Simulation summary

Bi<sub>2</sub>Mn<sub>2</sub>Ca (space group P2<sub>1</sub>/m, no. 11), (100) slab, Ca termination above 2 Bi | r2SCAN | outward relaxation of surface Ca atoms relative to the slab center: -0.46 angstrom
Ti<sub>2</sub>Ge<sub>3</sub>Si (space group Pmma, no. 51), (100) slab, Ti<sub>2</sub>Ge<sub>3</sub>Si termination above Ti<sub>2</sub>Ge<sub>3</sub>Si | r2SCAN | outward relaxation of surface Ti atoms relative to the slab center: -0.15 angstrom | outward relaxation of surface Si atoms relative to the slab center: -0.02 angstrom
HgKSbS<sub>3</sub> (space group C2/c, no. 15), (11-3) slab, a half layer of K termination above S | r²SCAN+rVV10 | outward relaxation of surface K atoms relative to the slab center: -0.17 angstrom
SnP2O6 (space group P21/c), (110) surface, ending in O over O, P, 3 O, PO, SnO, PO and P | r²SCAN+rVV10 | outward relaxation of surface O atoms relative to the slab center: -0.15 angstrom
yttrium orthoscandate (YScO<sub>3</sub>) (space group R-3, no. 148), (0001) slab, Sc termination above 3 O | r2SCAN | outward relaxation of surface Sc atoms relative to the slab center: -0.42 angstrom
CsCl-type AuEr, (111) slab, a half layer of Au termination above Er | r2SCAN | outward relaxation of surface Au atoms relative to the slab center: -0.39 angstrom
PdTl<sub>2</sub>Se<sub>2</sub> (space group Pbam, no. 55), (110) slab, Tl termination above Se and Tl | r²SCAN+rVV10 | outward relaxation of surface Tl atoms relative to the slab center: -0.17 angstrom
nickel(II) selenate (NiSeO<sub>4</sub>) (space group Cmcm, no. 63), (110) slab, O termination above Se and 2 O | r²SCAN+U | outward relaxation of surface O atoms relative to the slab center: 0.02 angstrom
CrSr<sub>3</sub>N<sub>3</sub> (space group P6<sub>3</sub>/m, no. 176), (10-10) slab, Sr termination above N and Sr | r2SCAN | outward relaxation of surface Sr atoms relative to the slab center: 0.01 angstrom
TiHf<sub>3</sub>Sb<sub>2</sub> (space group Immm, no. 71), (001) slab, Hf termination above Sb | r2SCAN | outward relaxation of surface Hf atoms relative to the slab center: -0.37 angstrom
Ba5Mo2N7 (space group P-1), (111) surface, ending in Ba over Ba, N, N, N, 2 Ba, BaN, N, N and Mo | r2SCAN (remark: The ionisation energy lies outside the usual range, so it may be wrong) | outward relaxation of surface Ba atoms relative to the slab center: -0.33 angstrom
suredaite (SnPbS<sub>3</sub>), (100) slab, Pb termination above S | r²SCAN+rVV10 | outward relaxation of surface Pb atoms relative to the slab center: -0.24 angstrom